Computed values

We ran r2SCAN on Nb3Ru3Ge2Si (space group P31m, trigonal) and found that its ε″ (interband, 0.5 eV) is 71, its ε″ (interband, 0.75 eV) is 50, its ε″ (interband, 1 eV) is 35, its ε″ (interband, 1.25 eV) is 31, its ε″ (interband, 1.5 eV) is 27 and its ε″ (interband, 2 eV) is 30.
We ran r2SCAN on LaPd2ZnAl (space group P4/nmm, tetragonal) and found that its ε″ (interband, 0.5 eV) is 92, its ε″ (interband, 0.75 eV) is 56, its ε″ (interband, 1 eV) is 35, its ε″ (interband, 1.25 eV) is 22, its ε″ (interband, 1.5 eV) is 16 and its ε″ (interband, 2 eV) is 14.
When Ca2RhIrSn4 (space group Amm2, orthorhombic) is calculated with r2SCAN, the ε″ (interband, 3 eV) is 12 and the ε″ (interband, 5 eV) is 8.5.
When SrAu6Bi2 (space group Immm, orthorhombic) is calculated with r2SCAN, the ε″ (interband, 0.5 eV) is 45, the ε″ (interband, 0.75 eV) is 41, the ε″ (interband, 1 eV) is 37, the ε″ (interband, 1.25 eV) is 31, the ε″ (interband, 1.5 eV) is 27 and the ε″ (interband, 2 eV) is 21.
We ran r2SCAN+rVV10 on In2S (space group P31m, trigonal) and found that its ε″ (interband, 3 eV) is 16 and its ε″ (interband, 5 eV) is 6.0.
We ran r2SCAN on Pd2CuIn (space group I4/mmm) and found that its ε″ (interband, 0.5 eV) is 16, its ε″ (interband, 0.75 eV) is 12, its ε″ (interband, 1 eV) is 14, its ε″ (interband, 1.25 eV) is 13, its ε″ (interband, 1.5 eV) is 13 and its ε″ (interband, 2 eV) is 13.
When Pd5AuTe (space group P4/mmm, tetragonal) is calculated with r2SCAN, the ε″ (interband, 0.5 eV) is 71, the ε″ (interband, 0.75 eV) is 46, the ε″ (interband, 1 eV) is 34, the ε″ (interband, 1.25 eV) is 31, the ε″ (interband, 1.5 eV) is 25 and the ε″ (interband, 2 eV) is 19.
When Pd3Cu2Zn4 (space group C2/m, monoclinic) is calculated with r2SCAN, the ε″ (interband, 0.5 eV) is 61, the ε″ (interband, 0.75 eV) is 22, the ε″ (interband, 1 eV) is 18, the ε″ (interband, 1.25 eV) is 20, the ε″ (interband, 1.5 eV) is 11 and the ε″ (interband, 2 eV) is 7.7.
We ran r2SCAN on BaZn11Al (space group C2/m) and found that its ε″ (interband, 3 eV) is 11 and its ε″ (interband, 5 eV) is 3.2.
We ran r2SCAN on HfFe4Au (space group F-43m, cubic) and found that its ε″ (interband, 3 eV) is 13 and its ε″ (interband, 5 eV) is 9.9.
We ran r2SCAN on La2MgAg4Zn3 (space group P-4m2, tetragonal) and found that its ε″ (interband, 3 eV) is 7.0 and its ε″ (interband, 5 eV) is 4.8.
We ran r2SCAN on WFe4Ru (space group F-43m, cubic) and found that its ε″ (interband, 3 eV) is 21 and its ε″ (interband, 5 eV) is 12.
We ran r2SCAN on HfZrAuIn (space group P4mm, tetragonal) and found that its ε″ (interband, 0.5 eV) is 64, its ε″ (interband, 0.75 eV) is 44, its ε″ (interband, 1 eV) is 40, its ε″ (interband, 1.25 eV) is 29, its ε″ (interband, 1.5 eV) is 21 and its ε″ (interband, 2 eV) is 12.
When Sr2Au6Ga (space group Fm-3m) is calculated with r2SCAN, the ε″ (interband, 3 eV) is 4.2 and the ε″ (interband, 5 eV) is 4.2.
When ZrPd7Ge2 (space group I4/mmm) is calculated with r2SCAN, the ε″ (interband, 0.5 eV) is 21, the ε″ (interband, 0.75 eV) is 21, the ε″ (interband, 1 eV) is 15, the ε″ (interband, 1.25 eV) is 19, the ε″ (interband, 1.5 eV) is 25 and the ε″ (interband, 2 eV) is 36.
We ran r2SCAN on Pt4Sn12Bi (space group Im-3, cubic) and found that its ε″ (interband, 3 eV) is 12 and its ε″ (interband, 5 eV) is 5.8.
We ran r2SCAN on Ni2TiSi (space group P63/mmc) and found that its ε″ (interband, 0.5 eV) is 4.2, its ε″ (interband, 0.75 eV) is 10, its ε″ (interband, 1 eV) is 32, its ε″ (interband, 1.25 eV) is 33, its ε″ (interband, 1.5 eV) is 16 and its ε″ (interband, 2 eV) is 19.
We ran r2SCAN on Sc4Rh2ZnGa (space group R-3m, rhombohedral) and found that its ε″ (interband, 0.5 eV) is 57, its ε″ (interband, 0.75 eV) is 56, its ε″ (interband, 1 eV) is 25, its ε″ (interband, 1.25 eV) is 11, its ε″ (interband, 1.5 eV) is 6.7 and its ε″ (interband, 2 eV) is 6.2.
We ran r2SCAN on Gd2Mn3Cu9P7 (space group P-6, hexagonal) and found that its ε″ (interband, 0.5 eV) is 12, its ε″ (interband, 0.75 eV) is 12, its ε″ (interband, 1 eV) is 17, its ε″ (interband, 1.25 eV) is 20, its ε″ (interband, 1.5 eV) is 24 and its ε″ (interband, 2 eV) is 21.
When Mn3Co8Si5 (space group Pm-3m, cubic) is calculated with r2SCAN, the ε″ (interband, 3 eV) is 23 and the ε″ (interband, 5 eV) is 7.8.
We ran r2SCAN on V2W3Mo2 (space group C2/m) and found that its ε″ (interband, 3 eV) is 22 and its ε″ (interband, 5 eV) is 20.
We ran r2SCAN on LaZrGa3 (space group Cmcm, orthorhombic) and found that its ε″ (interband, 0.5 eV) is 31, its ε″ (interband, 0.75 eV) is 27, its ε″ (interband, 1 eV) is 24, its ε″ (interband, 1.25 eV) is 22, its ε″ (interband, 1.5 eV) is 22 and its ε″ (interband, 2 eV) is 18.
When ThCu2Si2 (space group I4/mmm, tetragonal) is calculated with r2SCAN, the ε″ (interband, 3 eV) is 20 and the ε″ (interband, 5 eV) is 8.7.
We ran r2SCAN on BaMg4Zn9 (space group I4/mcm, tetragonal) and found that its ε″ (interband, 0.5 eV) is 135, its ε″ (interband, 0.75 eV) is 85, its ε″ (interband, 1 eV) is 56, its ε″ (interband, 1.25 eV) is 46, its ε″ (interband, 1.5 eV) is 41 and its ε″ (interband, 2 eV) is 27.